First-principles data

With DFT (r2SCAN), we obtain for Sc2CoNi (P4/mmm) a σ_abs/V for a small spherical nanoparticle in water at λ = 400–700 nm of 16 μm²/μm³ and a σ_abs/V for a small spherical nanoparticle in water at λ = 700–1350 nm of 8.5 μm²/μm³. With DFT (r2SCAN), we obtain for SmCuZnAs2 (P3m1) a modulus of rigidity (G) of 32 GPa and a Young modulus of 85 GPa. With DFT (r2SCAN), we obtain for Al2FeHf3Zr3 (P-62m) an abs(C_Q) for Al of 10.8 MHz and a highest nuclear quadrupole resonance frequency of aluminum of 3.23 MHz. Calculations on NiPtV (Pmmm) with DFT (r2SCAN) yield a modulus of rigidity (G) of 102 GPa, a Young modulus of 268 GPa, a Poisson's ratio (μ) of 0.31, a theoretical density of 13.1 g/cc and a K of 236 GPa. Calculations on BiO2Y2 (I4/mmm) (at 300 K) with DFT (r2SCAN) (remark: metallic, and in good metals electrons carry most of the heat; the lattice part leaves out scattering by electrons, so may be too high) yield an a-axis lattice thermal conductivity of 5.6 W m-1 K-1, a lattice thermal conductivity along the b axis of 5.6 W m-1 K-1 and a κ_L along c of 1.2 W m-1 K-1. Calculations on AgBr6CsMo (C2) with r2SCAN+U+rVV10 yield an electron DOS effective mass of 12 mₑ, a N_C (300 K) of 1e+21 cm^-3, a separation between the lowest conduction band and the next one of the same spin of 2.68 eV, a hole mass of 9.4 mₑ, a valence-band density-of-states effective mass of 9.1 mₑ and a valence-band effective DOS at 300 K of 6.8e+20 cm^-3. Calculations on Ta2Co (I4/mcm) with DFT (PBEsol) yield an electronic DOS in a window of about ±0.2 eV centered on the Fermi energy of 0.830 states/eV per atom, a free-carrier plasma energy averaged over all directions of 3.735 eV, an ab-plane unscreened plasma frequency of 3.772 eV, a Drude plasma energy ħω_p along the c axis of 3.659 eV, a mean ρ_0 × λ over crystal directions of 12.44 10⁻¹⁶ Ω m² and a basal-plane resistivity scaling figure of merit (ρ_0λ) of 12.39 10⁻¹⁶ Ω m². Calculations on GeS3Sc4 (I4/mmm) with DFT (r2SCAN) yield a closest Sc–Ge contact distance of 2.63 Å and a closest Sc–S contact distance of 2.64 Å. With DFT (r2SCAN), we obtain for In3Sr2Zn (Cm) an ε_2^inter(0.5 eV) of 17, an ε_2^inter(0.75 eV) of 21, an ε_2^inter(1 eV) of 29, an ε_2^inter(1.25 eV) of 20, an ε_2^inter(1.5 eV) of 25 and an ε_2^inter(2 eV) of 29. With DFT (r2SCAN), we obtain for InSn4 (Cmmm) a Bader volume averaged over In sites of 26.5 Å^3 and a Bader volume averaged over Sn sites of 27.6 Å^3. With DFT (r2SCAN), we obtain for OPdPuTe2 (P4/nmm) a calculated energy gap including spin-orbit interaction of 0.00 eV. With DFT (r2SCAN), we obtain for Au5PdZn6 (Immm) an avg. Bader charge (Pd) of -0.46 e, an avg. Bader charge (Au) of -0.63 e and an avg. Bader charge (Zn) of 0.60 e. Calculations on Ba2S2Te2Ti (I4/mmm) (on the lattice of Ba2ZrS2Te2) with PBEsol+DMFT yield a highest long-lived on-site d-electron moment in the paramagnetic (PM) phase of 0.084 μB, a highest instantaneous on-site magnetic moment of the d electrons of 1.477 μB and a mass enhancement m*/m of 1.062. With r2SCAN+rVV10, we obtain for Fd-3m C(100) on R-3m CdCN2(01-12) a work of separation of 2.26 J m-2, a d_min (film–substrate) of 1.28 Å and an interfacial dipole of 0.270 eV. With DFT (r2SCAN), we obtain for Al7Y3Zn4 (C2/m) a ρλ product along the least favorable axis of 25.3 ×10⁻¹⁶ Ω m². With r2SCAN+rVV10, we obtain for AgSe4Zr2 (Fd-3m) a Bader volume averaged over Ag sites of 22.8 Å^3, a Bader volume averaged over Zr sites of 14.1 Å^3 and a Bader volume averaged over Se sites of 30.7 Å^3. With DFT (r2SCAN), we obtain for Cr2GeN (R-3m) a density of states at the Fermi energy of 0.48 per eV per atom. Calculations on Ag3CeI8 (R-3m) with r2SCAN+rVV10 yield a net spin moment of 0.08 μ_B/atom. Calculations on a film of rhombohedral germanium telluride (11-20) on tantalum(V) nitride (001) with r2SCAN+rVV10 yield a work of separation of 1.02 J m-2, a d_min (film–substrate) of 1.97 Å and an interfacial dipole of 1.55 eV. Calculations on barium selenide (100)/magnesium orthosilicate (100) with r2SCAN+rVV10 with HSE06 band edges yield a valence band offset of the film with respect to the substrate of 2.17 eV and a conduction band offset of the film with respect to the substrate of -1.95 eV. Calculations on C34H32N2O4 (P-1) with r2SCAN+rVV10 shifted to the HSE06 gap yield a refractive index extrapolated to infinite wavelength of 1.92, an optical dielectric constant of 3.68, an index of refraction n for 589 nm light of 2.07, a long-wavelength refractive-index anisotropy of 0.595, a Δn at 589 nm of 0.765 and an optical absorption edge at 1 μm⁻¹ (direct transitions only) of 2.54 eV. With DFT (r2SCAN), we obtain for AgNaO (I4/mmm) a bulk modulus divided by modulus of rigidity of 2.49, a longitudinal elastic wave velocity (v_l) of 4.03 km/s, a v_t of 2.06 km/s, a mean sound velocity v_m of 2.31 km/s, a Debye temperature of 268 K and a minimum phonon thermal conductivity of 0.69 W m-1 K-1. Calculations on NaTaN2 (R-3m) with DFT (r2SCAN) (remark: has imaginary modes; without LO-TO splitting) yield a highest optical phonon frequency at Γ of 679 cm⁻¹. Calculations on MgZr2N (R-3m) with DFT (r2SCAN) yield a modulus of rigidity (G) of 41 GPa and a Young modulus of 107 GPa. With r2SCAN+U shifted to the HSE06 gap, we obtain for Li4MnO8V3 (C2/m) a n (E ∥ a, λ = 589 nm) of 1.97, an index of refraction at 589 nm for light polarized perpendicular to the ab-plane of 2.20 and a refractive index along the b axis at 589 nm of 2.53. Calculations on S6Ta3Te2W (Imm2) with r2SCAN+rVV10 yield a closest Ta–S contact distance of 2.41 Å, a closest W–S contact distance of 2.43 Å and a closest Ta–Te contact distance of 2.78 Å. Calculations on Al2Ga4O9 (C2/m) with hybrid DFT (HSE06) yield a calculated minimum direct energy gap of 4.73 eV and a calculated energy gap including spin-orbit interaction of 4.73 eV. Calculations on La on Zr's site next to a vacancy of O in monoclinic ZrO2 (P21/c) with hybrid DFT (HSE06) yield a (-/2-) defect level above the top of the valence band of 5.12 eV and a (-/2-) defect level below the bottom of the conduction band of 0.08 eV. Calculations on B3O10YYb4 (Cm) with DFT (r2SCAN) yield a ΔH_f of -3.15 eV atom⁻¹. Calculations on Br4Cs2F2Se (I4/mmm) with DFT (PBEsol) yield a conduction-band effective mass of 0.59 mₑ. Calculations on Cu5Ni4 (I4/mmm) with HISS yield a net spin moment of 0.42 μ_B/atom. Calculations on Ag2F7InMg weberite with DFT (r2SCAN) (remark: has imaginary modes) yield an optical dielectric constant of 2.48, a refraction index of 1.58, a birefringence magnitude of 0.022, an optical reflectivity at photon energies below E_g of 0.050, an electronic dipole polarizability of 12.2 Å³ per formula unit and a highest polar LO phonon frequency of 588 cm⁻¹.